As2SO2 (space group P1) (P1 order with 67% unlike pairs) was studied in HSE06+D3, where its relative energy vs. C2 ordering equals -22.31 meV per atom.